Calculated properties

With PBEsol+DMFT, we obtain for PbNiMgLi [F-43m] a Sommerfeld coefficient of 3.432 mJ/(mol K²).
Calculations on RhTi2 [I4/mmm] with PBEsol+DMFT yield a Sommerfeld coefficient of 3.672 mJ/(mol K²). When RhTi2 (phase not stated) is measured, the Sommerfeld coefficient is 4.74 mJ/(mol K²) (low-temperature specific heat).